Task: estimate the r2SCAN+rVV10 result for MnNiCl2I2 [Cm] (remark: another spin order may be lower).
Answer: net magnetic moment 7.00 μB/formula unit

Task: estimate the r2SCAN+rVV10 result for monoclinic Rb2NpPu2Se6 [C2/m].
Answer: net magnetic moment 13.00 μB/formula unit